Computed values

MgTa$_2$O$_6$ (magnesium ditantalate) (space group Pmn2$_1$) (at T = 600 K) was studied in r2SCAN, where its phononic part of the thermal conductivity equals 2.9 W m-1 K-1, its isotopically pure lattice thermal conductivity equals 2.9 W m-1 K-1, its lattice thermal conductivity of a polycrystal with 100 nm grains equals 2.6 W m-1 K-1, its thermal diffusivity α (lattice only) equals 0.90 mm²/s, its C$_V$/V equals 3.23 MJ/(m³ K) and its heat-capacity-weighted anharmonic linewidth-to-frequency ratio in percent equals 6.8. Within r2SCAN, Ir3Si4 (space group Pnma) (at 600 K) (remark: metallic, and in good metals electrons carry most of the heat; the lattice part leaves out scattering by electrons, so may be too high) is found to have a phononic part of the thermal conductivity of 4.1 W m-1 K-1, an isotopically pure lattice thermal conductivity of 4.1 W m-1 K-1, a lattice thermal conductivity of a polycrystal with 100 nm grains of 3.1 W m-1 K-1, a thermal diffusivity α (lattice only) of 1.5 mm²/s, a C$_V$/V of 2.75 MJ/(m³ K) and a heat-capacity-weighted anharmonic linewidth-to-frequency ratio in percent of 2.3. Within r²SCAN+U, Nb$_2$NiMg$_2$O$_8$ (space group C2/c) (at T = 300 K) is found to have a κ$_L$ along a of 5.3 W m-1 K-1, a lattice thermal conductivity along the b axis of 5.5 W m-1 K-1 and a lattice thermal conductivity along [001] of 6.9 W m-1 K-1. Within r²SCAN+rVV10, ScTlSe$_2$ (space group R-3m) (at T = 300 K) is found to have a κ$_L$ along a of 1.9 W m-1 K-1, a lattice thermal conductivity along the b axis of 1.9 W m-1 K-1 and a lattice thermal conductivity along [001] of 1.4 W m-1 K-1. BiAlCdTe (space group R3m) (at T = 300 K) was studied in r²SCAN+rVV10, where its κ$_L$ along a equals 6.4 W m-1 K-1, its lattice thermal conductivity along the b axis equals 6.4 W m-1 K-1 and its lattice thermal conductivity along [001] equals 5.6 W m-1 K-1. Within r2SCAN, HfZrTiPd4As4 (space group Pm) (at 300 K) (remark: metallic, and in good metals electrons carry most of the heat; the lattice part leaves out scattering by electrons, so may be too high) is found to have a phononic part of the thermal conductivity of 2.8 W m-1 K-1, an isotopically pure lattice thermal conductivity of 2.9 W m-1 K-1, a lattice thermal conductivity of a polycrystal with 100 nm grains of 1.8 W m-1 K-1, a thermal diffusivity α (lattice only) of 1.3 mm²/s, a C$_V$/V of 2.24 MJ/(m³ K) and a heat-capacity-weighted anharmonic linewidth-to-frequency ratio in percent of 1.8. Within r2SCAN, Cr$_2$GaC (chromium gallium carbide) (space group P6$_3$/mmc) (at T = 300 K) (remark: metallic, and in good metals electrons carry most of the heat; the lattice part leaves out scattering by electrons, so may be too high) is found to have a phononic part of the thermal conductivity of 14 W m-1 K-1, an isotopically pure lattice thermal conductivity of 14 W m-1 K-1, a lattice thermal conductivity of a polycrystal with 100 nm grains of 9.3 W m-1 K-1, a thermal diffusivity α (lattice only) of 4.8 mm²/s, a C$_V$/V of 2.81 MJ/(m³ K) and a heat-capacity-weighted anharmonic linewidth-to-frequency ratio in percent of 0.79. Tm(SeO3)Cl (space group Pnma) (at 600 K) was studied in r2SCAN, where its κ$_L$ along a equals 0.67 W m-1 K-1, its lattice thermal conductivity along the b axis equals 1.9 W m-1 K-1 and its lattice thermal conductivity along [001] equals 1.2 W m-1 K-1. MgVO3 (space group Cmcm) (at 600 K) was studied in r²SCAN+U, where its κ$_L$ along a equals 6.1 W m-1 K-1, its lattice thermal conductivity along the b axis equals 4.4 W m-1 K-1 and its lattice thermal conductivity along [001] equals 6.3 W m-1 K-1. Ga$_2$Se$_2$S (space group Cc) (at T = 300 K) was studied in r2SCAN, where its κ$_L$ along a equals 6.1 W m-1 K-1, its lattice thermal conductivity along the b axis equals 5.2 W m-1 K-1 and its lattice thermal conductivity along [001] equals 8.2 W m-1 K-1. Within r2SCAN, ZrScCuSe$_4$ (space group Imma) (at T = 300 K) is found to have a κ$_L$ along a of 4.1 W m-1 K-1, a lattice thermal conductivity along the b axis of 3.8 W m-1 K-1 and a lattice thermal conductivity along [001] of 3.6 W m-1 K-1. Within r²SCAN+U, BaCo3(P2O7)2 (space group P21/c) (at 300 K) is found to have a κ$_L$ along a of 2.7 W m-1 K-1, a lattice thermal conductivity along the b axis of 2.0 W m-1 K-1 and a lattice thermal conductivity along [001] of 2.7 W m-1 K-1. Within r²SCAN+U, Fe$_2$CuSr$_3$O$_8$ (space group Pmm2) (at T = 300 K) (remark: metallic, and in good metals electrons carry most of the heat; the lattice part leaves out scattering by electrons, so may be too high) is found to have a κ$_L$ along a of 3.3 W m-1 K-1, a lattice thermal conductivity along the b axis of 1.7 W m-1 K-1 and a lattice thermal conductivity along [001] of 2.7 W m-1 K-1. Ga5As3Se3 (space group Pmm2) (at 600 K) was studied in r²SCAN+rVV10, where its κ$_L$ along a equals 6.4 W m-1 K-1, its lattice thermal conductivity along the b axis equals 2.9 W m-1 K-1 and its lattice thermal conductivity along [001] equals 3.9 W m-1 K-1. Within r2SCAN, kukharenkoite-(La) (Ba$_2$LaC$_3$O$_9$F) (at T = 300 K) is found to have a phononic part of the thermal conductivity of 1.5 W m-1 K-1, an isotopically pure lattice thermal conductivity of 1.6 W m-1 K-1, a lattice thermal conductivity of a polycrystal with 100 nm grains of 1.3 W m-1 K-1, a thermal diffusivity α (lattice only) of 0.76 mm²/s and a C$_V$/V of 2.04 MJ/(m³ K). Within r²SCAN+rVV10, SnCsS$_3$ (space group P-1) (at T = 300 K) is found to have a phononic part of the thermal conductivity of 1.2 W m-1 K-1, an isotopically pure lattice thermal conductivity of 1.2 W m-1 K-1, a lattice thermal conductivity of a polycrystal with 100 nm grains of 0.93 W m-1 K-1, a thermal diffusivity α (lattice only) of 0.94 mm²/s, a C$_V$/V of 1.27 MJ/(m³ K) and a heat-capacity-weighted anharmonic linewidth-to-frequency ratio in percent of 3.7. Within r2SCAN, La4Ga6O15 (space group Ima2) (at 300 K) is found to have a phononic part of the thermal conductivity of 1.2 W m-1 K-1, an isotopically pure lattice thermal conductivity of 1.2 W m-1 K-1, a lattice thermal conductivity of a polycrystal with 100 nm grains of 1.1 W m-1 K-1, a thermal diffusivity α (lattice only) of 0.50 mm²/s, a C$_V$/V of 2.39 MJ/(m³ K) and a heat-capacity-weighted anharmonic linewidth-to-frequency ratio in percent of 4.8. Within r2SCAN, Y2VO4(AsO4) (space group I-4m2) (at 600 K) is found to have a phononic part of the thermal conductivity of 4.8 W m-1 K-1, an isotopically pure lattice thermal conductivity of 4.8 W m-1 K-1, a lattice thermal conductivity of a polycrystal with 100 nm grains of 3.9 W m-1 K-1, a thermal diffusivity α (lattice only) of 1.7 mm²/s, a C$_V$/V of 2.84 MJ/(m³ K) and a heat-capacity-weighted anharmonic linewidth-to-frequency ratio in percent of 3.5. zinc metaborate (space group C2/c) (at 300 K) was studied in r2SCAN, where its κ$_L$ along a equals 6.9 W m-1 K-1, its lattice thermal conductivity along the b axis equals 8.1 W m-1 K-1 and its lattice thermal conductivity along [001] equals 14 W m-1 K-1. NaGe$_2$N$_3$ (space group Cmc2$_1$) (at T = 300 K) was studied in r2SCAN, where its κ$_L$ along a equals 25 W m-1 K-1, its lattice thermal conductivity along the b axis equals 32 W m-1 K-1 and its lattice thermal conductivity along [001] equals 33 W m-1 K-1. Within r²SCAN+rVV10, RhSbS$_4$ (space group C2/m) (at T = 300 K) is found to have a phononic part of the thermal conductivity of 27 W m-1 K-1, an isotopically pure lattice thermal conductivity of 27 W m-1 K-1, a lattice thermal conductivity of a polycrystal with 100 nm grains of 12 W m-1 K-1, a thermal diffusivity α (lattice only) of 15 mm²/s, a C$_V$/V of 1.77 MJ/(m³ K) and a heat-capacity-weighted anharmonic linewidth-to-frequency ratio in percent of 0.60. NiP$_2$O$_7$ (space group P2$_1$) (at T = 300 K) was studied in r²SCAN+U, where its phononic part of the thermal conductivity equals 4.7 W m-1 K-1, its isotopically pure lattice thermal conductivity equals 4.7 W m-1 K-1, its lattice thermal conductivity of a polycrystal with 100 nm grains equals 3.6 W m-1 K-1, its thermal diffusivity α (lattice only) equals 2.1 mm²/s, its C$_V$/V equals 2.26 MJ/(m³ K) and its heat-capacity-weighted anharmonic linewidth-to-frequency ratio in percent equals 1.5. Mn3PdO8 (space group R-3m) (at 300 K) was studied in r²SCAN+U+rVV10, where its phononic part of the thermal conductivity equals 85 W m-1 K-1, its isotopically pure lattice thermal conductivity equals 88 W m-1 K-1, its lattice thermal conductivity of a polycrystal with 100 nm grains equals 37 W m-1 K-1, its thermal diffusivity α (lattice only) equals 32 mm²/s, its C$_V$/V equals 2.67 MJ/(m³ K) and its heat-capacity-weighted anharmonic linewidth-to-frequency ratio in percent equals 0.31. Within r2SCAN, Rh$_2$Se$_3$O$_9$ (space group P6$_3$/m) (at T = 300 K) is found to have a κ$_L$ along a of 4.2 W m-1 K-1, a lattice thermal conductivity along the b axis of 4.2 W m-1 K-1 and a lattice thermal conductivity along [001] of 12 W m-1 K-1. Dy2Ru2O7 (space group Fd-3m) (at 600 K) was studied in r2SCAN, where its phononic part of the thermal conductivity equals 2.2 W m-1 K-1, its isotopically pure lattice thermal conductivity equals 2.2 W m-1 K-1, its lattice thermal conductivity of a polycrystal with 100 nm grains equals 1.7 W m-1 K-1, its thermal diffusivity α (lattice only) equals 0.67 mm²/s, its C$_V$/V equals 3.26 MJ/(m³ K) and its heat-capacity-weighted anharmonic linewidth-to-frequency ratio in percent equals 6.3. CdMg$_4$S$_5$ (space group I-4m2) (at T = 600 K) was studied in r2SCAN, where its κ$_L$ along a equals 6.7 W m-1 K-1, its lattice thermal conductivity along the b axis equals 6.7 W m-1 K-1 and its lattice thermal conductivity along [001] equals 2.8 W m-1 K-1. Within r2SCAN, RuZnLaSrO$_6$ (space group Pc) (at T = 600 K) is found to have a κ$_L$ along a of 1.9 W m-1 K-1, a lattice thermal conductivity along the b axis of 1.6 W m-1 K-1 and a lattice thermal conductivity along [001] of 2.0 W m-1 K-1. AlZn$_2$CuS$_4$ (space group I-42m) (at T = 600 K) was studied in r2SCAN, where its phononic part of the thermal conductivity equals 5.3 W m-1 K-1, its isotopically pure lattice thermal conductivity equals 5.3 W m-1 K-1, its lattice thermal conductivity of a polycrystal with 100 nm grains equals 2.5 W m-1 K-1, its thermal diffusivity α (lattice only) equals 2.5 mm²/s, its C$_V$/V equals 2.11 MJ/(m³ K) and its heat-capacity-weighted anharmonic linewidth-to-frequency ratio in percent equals 5.3. Cr5Ge3 (space group I4/mcm) (at 600 K) was studied in r2SCAN (remark: metallic, and in good metals electrons carry most of the heat; the lattice part leaves out scattering by electrons, so may be too high), where its κ$_L$ along a equals 1.7 W m-1 K-1, its lattice thermal conductivity along the b axis equals 1.7 W m-1 K-1 and its lattice thermal conductivity along [001] equals 1.1 W m-1 K-1.